orthorhombic Ca$_2$MgAsP (Cmc2$_1$) by DFT (r2SCAN) => vibrational entropy S$_{vib}$ at T = 50 K 10.5 J/(mol K), vibrational entropy S$_{vib}$ at T = 100 K 44.0 J/(mol K), vibrational entropy S$_{vib}$ at T = 200 K 106.0 J/(mol K), vibrational entropy S$_{vib}$ at T = 298 K 150.0 J/(mol K), vibrational entropy S$_{vib}$ at T = 600 K 233.5 J/(mol K), vibrational entropy S$_{vib}$ at T = 1000 K 296.5 J/(mol K)
orthorhombic Fe$_3$Al$_2$B$_2$ (Cmmm) by PBEsol+DMFT => coefficient of the T-linear term in the electronic heat capacity 32.844 mJ/(mol K²)
rhombohedral TiSb$_3$S$_8$ (R$\bar{3}$m) by r²SCAN+rVV10 => energy above the ground-state hull 61 meV atom⁻¹, energy of cohesion 3.68 eV atom⁻¹, electronic DOS g(E$_F$) 0.26 per eV per atom, Sommerfeld parameter γ from the bare DOS at E$_F$ 7.2 mJ/(mol K²), calculated density 4.05 g/cm³, formation energy per atom including spin-orbit coupling -0.518 eV atom⁻¹
rhombohedral Zr$_5$C$_3$N$_2$ (R$\bar{3}$m) by DFT (r2SCAN) => energy above the ground-state hull 8 meV atom⁻¹, energy of cohesion 7.52 eV atom⁻¹, electronic DOS g(E$_F$) 0.21 per eV per atom, Sommerfeld parameter γ from the bare DOS at E$_F$ 4.8 mJ/(mol K²), calculated density 6.81 g/cm³
tetragonal La$_2$FeRhSi$_2$ (P$\bar{4}$m2) by DFT (r2SCAN) => energy above the ground-state hull 74 meV atom⁻¹, energy of cohesion 5.27 eV atom⁻¹, electronic DOS g(E$_F$) 0.77 per eV per atom, Sommerfeld parameter γ from the bare DOS at E$_F$ 10.80 mJ/(mol K²), calculated density 6.48 g/cm³
hexagonal CsV$_3$F$_9$ (P6/mmm) by r²SCAN+U => energy above the ground-state hull 0.0 meV atom⁻¹, electronic DOS g(E$_F$) 0.28 per eV per atom, Sommerfeld parameter γ from the bare DOS at E$_F$ 8.6 mJ/(mol K²), calculated density 3.93 g/cm³
rhombohedral ZnGaPS (R3m) by DFT (r2SCAN) => constant-volume heat capacity at 50 K 20.8 J/(mol K), constant-volume heat capacity at 100 K 47.6 J/(mol K), constant-volume heat capacity at 200 K 77.6 J/(mol K), constant-volume heat capacity at 298 K 88.4 J/(mol K), constant-volume heat capacity at 600 K 96.8 J/(mol K), constant-volume heat capacity at 1000 K 98.8 J/(mol K)
tetragonal SrRu$_2$P$_2$ (I4/mmm) by DFT (r2SCAN) => constant-volume heat capacity at 50 K 27.5 J/(mol K), constant-volume heat capacity at 100 K 61.0 J/(mol K), constant-volume heat capacity at 200 K 97.0 J/(mol K), constant-volume heat capacity at 298 K 110.5 J/(mol K), constant-volume heat capacity at 600 K 121.0 J/(mol K), constant-volume heat capacity at 1000 K 123.5 J/(mol K)